We ran r2SCAN+rVV10 on amorphous 78SnO$_2$·22In$_2$O$_3$ (remark: a learned potential made the glass) and found that its density is 6.60 g/cm³.